{"formula": "hexagonal Zr₄B₄BiS", "sg": "P6̄m2, No. 187", "case": "spin-orbit: if heavy", "xc": "Ziman's formula (on r2SCAN's electron-phonon coupling, with PBEsol's spin-orbit correction)", "d ln ρe-ph/dT at T = 300 K (r2SCAN, SOC-corrected where applicable) [% per K]": 0.386}